Calculated properties

[Stillinger-Weber (force field)] ZnCd2SeTe2 (Imm2, orthorhombic): unit-cell volume (12 atoms) = 359.1 Å³
[r2SCAN] BiLuAg2Te4 (P2/m, monoclinic): unit cell volume (8 atoms) = 232.4 Å³
[PET-OMat-S (machine-learned potential)] Cu2GeSeTe2 (Cmc21): unit cell volume (Z = 4) = 619.0 Å³
[MACE-MPA-0 (machine-learned potential)] alpha-molybdenum monoboride: volume of the unit cell = 166.4 Å³, number of formula units Z = 8, volume per atom = 10.40 Å³
[PBEsol] NbLaSr2O6 (C2/m, monoclinic): unit-cell volume = 298.3 Å³, number of formula units Z = 2
[PET-OMat-S (machine-learned potential)] BaGe4 (I4/mmm, tetragonal): unit cell volume (Z = 2) = 251.8 Å³
[PW91] D022 VAl3 (I4/mmm): unit cell volume (Z = 2) = 118.4 Å³
[LDA] SrCaAuBi (F-43m): unit cell volume = 432.6 Å³, number of formula units Z = 4
[r2SCAN+rVV10] TiF4 (Pnma): conventional cell volume (Z = 12) = 802.8 Å³
[HSE06] Al3GaBSb5 (R3m, rhombohedral): volume of the unit cell (hexagonal axes, Z = 3) = 809.2 Å³
[r2SCAN] PdBaO3 (R-3, rhombohedral): cell volume (hexagonal axes, 30 atoms) = 463.0 Å³
[r2SCAN] Sn3AlV12 (Pmmm, orthorhombic): volume of the unit cell (Z = 1) = 246.7 Å³
[PBEsol] SnCs2GeBr3Cl3 (Pmmm, orthorhombic): unit cell volume = 329.9 Å³, number of formula units Z = 1, volume per atom = 32.99 Å³
[r2SCAN] VIrSi2 (Pmc21): unit cell volume (Z = 2) = 107.1 Å³
[PET-MAD-S 1.6 (machine-learned potential)] NbTaN2 (P3m1, trigonal): unit cell volume = 51.83 Å³, number of formula units Z = 1
[Tersoff (force field)] 4H-germanium: unit cell volume = 181.0 Å³, number of atoms in the cell = 8
[r2SCAN] Pd4PtCu (P2/m): unit-cell volume = 86.94 Å³, number of formula units Z = 1
[r2SCAN+U] MnVO5P (C2/c, monoclinic): unit cell volume = 356.5 Å³, number of atoms in the cell = 32, volume per atom = 11.14 Å³
[PET-OMAD-S (machine-learned potential)] AlZn5Y6 (Cmmm, orthorhombic): unit cell volume (Z = 2) = 528.3 Å³
[LDA] ordered WS0.5Se1.5 (P3m1, trigonal): cell volume (6 atoms) = 114.0 Å³
[r2SCAN] BeHg3S4 (I-42m, tetragonal): cell volume (16 atoms) = 358.4 Å³
[PBE] TaZrC2 (R-3m, rhombohedral): unit-cell volume (hexagonal axes, 12 atoms) = 144.6 Å³
[r2SCAN] CuHfGeP (P4/nmm, tetragonal): cell volume V (8 atoms) = 123.0 Å³, volume per atom = 15.38 Å³
[PBEsol] Mo6TaNb2 (C2/m, monoclinic): cell volume V (18 atoms) = 287.6 Å³
[PBEsol] ZnCdMg2Se4 (P4/mmm, tetragonal): cell volume (8 atoms) = 163.3 Å³
[r2SCAN+rVV10] SnZnCuAgTe4 (I-4, tetragonal): volume of the unit cell (Z = 2) = 477.1 Å³
[MACE-MPA-0 (machine-learned potential)] GaIrV (P-62m, hexagonal): volume of the unit cell (9 atoms) = 128.7 Å³
[r2SCAN] Pb3BaS4 (P4/mmm, tetragonal): volume of the conventional unit cell = 226.8 Å³, number of atoms in the cell = 8
[Stillinger-Weber (force field)] HgCd2Se2Te (Cm, monoclinic): cell volume = 713.8 Å³, number of atoms in the cell = 24, volume per atom = 29.74 Å³
[PBEsol] BiAuS2 (P-6m2, hexagonal) (remark: doubtful): unit cell volume (Z = 1) = 110.1 Å³, volume per atom = 27.53 Å³
[EAM (force field)] AlW (Fd-3m, cubic): conventional cell volume (16 atoms) = 277.4 Å³
[HSE06] thallium(I) orthoborate (P63/m, hexagonal): unit-cell volume (Z = 2) = 290.4 Å³, volume per atom = 20.74 Å³